Compound & Space group & System & Functional & Result \\
\hline
Ac3MnRe2N8 & P-3m1 & - & r²SCAN & plasma frequency 1.47 eV; rms Fermi velocity 2.68 ×10⁵ m/s; resistivity times mean free path 65.0 ×10⁻¹⁶ Ω m²; lowest plasma frequency 1.40 eV; highest plasma frequency 1.61 eV; resistivity times mean free path along best axis 54.0 ×10⁻¹⁶ Ω m² \\
CrPtPd6 & P4/mmm & - & DFT-LDA & density of states within about 0.2 eV of the Fermi level 1.481 states/eV per atom; spin polarisation near the Fermi level 39.03 %; largest spin moment on one atom 2.592 μB \\
Rb2CaCdF6 & Fm-3m & substitutional aluminum on the cadmium site (Al_Cd), site fraction 1/4 & HSE & calculated widest gap near the Fermi level 6.991 eV; calculated gap between filled and empty levels 0.000 eV \\
Ba3Th2UN6 & C2/m & - & r²SCAN & sizes of spin moments (with spin-orbit coupling, U) 0.76 μB \\